Calculations on interstitial Au in Cs2K2TeO5 (space group P42/mnm) with DFT (r2SCAN) yield an Au binding energy (one added atom) of -2.33 eV, a relaxation volume Ω_rel of an interstitial gold atom of 25.5 Å³ and a change in total magnetization of the cell upon insertion of one Au atom of 1 μB.